Task: estimate the r2SCAN meta-GGA result for Y2SnGe2 in P4/mbm.
Answer: hyperbolic spectral bandwidth Δ(ħω) 0.00 eV and avg. Im ε_inter for λ from 800 to 2500 nm 38

Task: estimate the r2SCAN+rVV10 result for Y3SbTe2 in P-3m1.
Answer: hyperbolic spectral bandwidth Δ(ħω) 0.00 eV and avg. Im ε_inter for λ from 800 to 2500 nm 1.2

Task: estimate the r2SCAN+rVV10 result for CoPt2Te6 in P-31m.
Answer: hyperbolic spectral bandwidth Δ(ħω) 0.00 eV and avg. Im ε_inter for λ from 800 to 2500 nm 30

Q: What does r2SCAN meta-GGA give for Sc2IrGa in P4/mmm?
A: The hyperbolic spectral bandwidth Δ(ħω) is 0.00 eV and the avg. Im ε_inter for λ from 800 to 2500 nm is 35.

Q: What does r2SCAN meta-GGA give for CaLaRhAu in Amm2?
A: The hyperbolic spectral bandwidth Δ(ħω) is 0.00 eV and the avg. Im ε_inter for λ from 800 to 2500 nm is 26.

Task: estimate the r2SCAN meta-GGA result for CaNiIn4 in Cmcm.
Answer: hyperbolic spectral bandwidth Δ(ħω) 0.00 eV and avg. Im ε_inter for λ from 800 to 2500 nm 43

Task: estimate the r2SCAN meta-GGA result for Y3Mg3PdZn2 in P-62m.
Answer: hyperbolic spectral bandwidth Δ(ħω) 0.00 eV and avg. Im ε_inter for λ from 800 to 2500 nm 32

Task: estimate the r2SCAN meta-GGA result for Ca4AuIn in C2/c.
Answer: hyperbolic spectral bandwidth Δ(ħω) 0.00 eV and avg. Im ε_inter for λ from 800 to 2500 nm 34

Q: What does r2SCAN meta-GGA give for Sr3Ni6Sb4P2 in Immm?
A: The hyperbolic spectral bandwidth Δ(ħω) is 0.00 eV and the avg. Im ε_inter for λ from 800 to 2500 nm is 26.

Task: estimate the r2SCAN meta-GGA result for LaNiPdGe2 in P4/nmm.
Answer: hyperbolic spectral bandwidth Δ(ħω) 0.00 eV and avg. Im ε_inter for λ from 800 to 2500 nm 32

Q: What does r2SCAN meta-GGA give for SmCo4B in P6/mmm?
A: The hyperbolic spectral bandwidth Δ(ħω) is 0.00 eV and the avg. Im ε_inter for λ from 800 to 2500 nm is 47.

Task: estimate the r2SCAN+rVV10 result for Sr3InO in C2/m.
Answer: hyperbolic spectral bandwidth Δ(ħω) 0.00 eV and avg. Im ε_inter for λ from 800 to 2500 nm 23

Q: What does r2SCAN meta-GGA give for La3PdPt2In3 in P-62m?
A: The hyperbolic spectral bandwidth Δ(ħω) is 0.00 eV and the avg. Im ε_inter for λ from 800 to 2500 nm is 28.

Q: What does r2SCAN meta-GGA give for Zr3Au4Zn4 in Immm?
A: The hyperbolic spectral bandwidth Δ(ħω) is 0.00 eV and the avg. Im ε_inter for λ from 800 to 2500 nm is 41.

Task: estimate the r2SCAN meta-GGA result for Nb3VRu in C2/m.
Answer: hyperbolic spectral bandwidth Δ(ħω) 0.00 eV and avg. Im ε_inter for λ from 800 to 2500 nm 58

Task: estimate the r2SCAN+rVV10 result for BaPtSb in P6_3/mmc.
Answer: hyperbolic spectral bandwidth Δ(ħω) 0.45 eV and avg. Im ε_inter for λ from 800 to 2500 nm 12